First-principles data

At the r2SCAN+D3(BJ) level, GeC [P-6m2, No. 187] shows a ρ of 6.416 g cm⁻³, a nearest-neighbor distance averaged over all atoms of 2.226 angstrom, a length of lattice vector a of 3.038 angstrom, a cell length c of 2.741 angstrom and a d_min(Ge–any atom) of 2.226 angstrom.

At the r2SCAN+rVV10 level, 2H-MoSeS [P63mc, No. 186] shows a ρ of 5.88 g cm⁻³, an energy above the lowest-energy combination of other phases of 12 meV atom⁻¹ and a cohesive energy of 4.79 eV per atom.

According to PBE, LiCrVF6 [P-31c, No. 163] has a largest site-resolved magnetic moment of 2.67 μ_B, a volume magnetization μ0M of 0.70 T and a FM stabilisation energy against the most favourable competing order of 22 meV per magnetic atom.

According to Boltzmann equation in PET-MAD (on a structure that the potential relaxed and DFT didn't), Cs3AuSe2 [R-3c, No. 167] (temperature: 300) has an average lattice thermal conductivity at 300 K from the Boltzmann transport equation with a machine-learned potential of 0.50 W/m-K, a κL along the highest-κL direction (BTE, MLIP, 300 K) of 0.50 W/m-K, a lowest directional lattice thermal conductivity at 300 K from the Boltzmann transport equation with a machine-learning interatomic potential of 0.50 W/m-K, a κL,max/κL,min at 300 K (MLIP, BTE) of 1.08, a κL,avg (300 K, isotopically pure, BTE, MLIP) of 0.50 W/m-K and an average fractional linewidth Γ/ω at T = 300 K from the phonon BTE with an ML potential of 5.9 %.

At the r2SCAN+rVV10 level, CsBiTe4 [P4/nbm, No. 125] shows a magnetic moment of 0.00 μB per atom.

According to r2SCAN+U+rVV10, V3O5F [Pmn21, No. 31] (remark: the magnetic order is undecided) has a largest site-resolved magnetic moment of 1.17 μ_B, a volume magnetization μ0M of 0.51 T, an unsigned degree of spin polarisation at EF of 100 % and a FM stabilisation energy against the most favourable competing order of 0.3 meV per magnetic atom.

At the PET-MAD-S 1.6+D3(BJ) (machine-learned potential) level, ZnSe [P4/nmm, No. 129] (-1.5% equibiaxial strain in (001)) shows an E_strain of 2.169 meV atom⁻¹ and a mean in-plane stress σ∥ (positive = tensile) of -1.076 GPa.

According to PBEsol, RuNi2Al3 [Cmmm] has a DOS near EF (about ±0.2 eV) of 0.456 states/eV per atom, a shear modulus (VRH average) of 78.18 GPa, an isotropic Young's modulus in the Voigt–Reuss–Hill (VRH) scheme of 206.0 GPa, a ν (Hill average) of 0.317, a longitudinal acoustic velocity (polycrystalline average) of 6.574 km/s and a polycrystalline transverse sound velocity of 3.401 km/s.

At the anisotropic Eliashberg theory in PBEsol level, Zr3CdAl [Cmmm, No. 65] shows a Tc obtained by solving the anisotropic Eliashberg equations of 1.9 K.

According to SevenNet-0+D3(BJ) (machine-learned potential), a sheet of W2Se3S [Cm] (2 layers) has a cleaving energy of 0.54 J/m².

At the PBEsol level, GaAl2P2As [I-4m2, No. 119] shows an elastic stiffness coefficient c13 of 59.96 GPa, an elastic stiffness coefficient c33 of 122.9 GPa, an elastic stiffness coefficient c44 of 57.81 GPa, a ν (Hill average) of 0.264, a HV (empirical estimate) of 6.854 GPa and a longitudinal acoustic velocity (polycrystalline average) of 6.439 km/s.

At the PBE level, LuIrSi [Pnma, No. 62] shows a ΔHf of -1.08 eV per atom.